## PbLa₂Cl₈ (C2/m)
r2SCAN+rVV10 shifted to the HSE06 gap results
onset of direct absorption at 1 per μm: 4.90 eV
computed onset above band gap: 0.34 eV
onset of direct absorption at 10 per μm: 5.13 eV
direct absorption at 589 nm: 0.00 per μm
efficiency of an ideal solar cell 0.5 μm thick by direct absorption: 0.0 %

## Zr₄NiGe (I422)
DFT (r2SCAN) results
field gradient Vzz (Zr): 7.16 ×10²¹ V/m²
field gradient's asymmetry (Zr): 0.63
quadrupole coupling size (Zr): 30.5 MHz
highest NQR line (Zr): 8.58 MHz
field gradient Vzz (Ni): -1.83 ×10²¹ V/m²
field gradient's asymmetry (Ni): 0.00

## ZnAs₂O₄ (P4₂/mbc), for T = 300 K
DFT (r2SCAN) results
lattice thermal conductivity (a): 1.9 W/(m K)
lattice thermal conductivity (b): 1.9 W/(m K)
lattice thermal conductivity (c): 5.2 W/(m K)

## FeCo6Si3 (P21/m)
DFT (r2SCAN) results
elastic constant (C11): 395 GPa
elastic constant (C12): 166 GPa
elastic constant (C13): 138 GPa
elastic constant (C22): 405 GPa
elastic constant (C23): 138 GPa
elastic constant (C33): 431 GPa

## palmierite-type Ba₃V₂O₈
DFT (r2SCAN) results
compliances at 0 K (S11 + S12): 8.01 1/TPa
compliances at 0 K (S13): -2.72 1/TPa
compliances at 0 K (S33): 8.06 1/TPa

## YCuAuGa2 (P4/nmm)
DFT (r2SCAN) results
elastic constant (C11): 160 GPa
elastic constant (C12): 63.2 GPa
elastic constant (C13): 92.3 GPa
elastic constant (C33): 150 GPa
elastic constant (C44): 50.1 GPa
elastic constant (C66): 33.3 GPa

## Mn₅Ni₈Sn₃ (R3̄m)
DFT (r2SCAN) results
largest atomic moment: 3.82 μB
magnetisation: 1.25 T
size of the spin polarisation at Fermi level: 34 %
lead of parallel spins over the best other order: 10 meV per magnetic atom

## Ti₃MoSi₄ (Pm)
DFT-LDA results
remark: doubtful: it includes the strain energy of another functional's geometry
formation energy: -0.73 eV/atom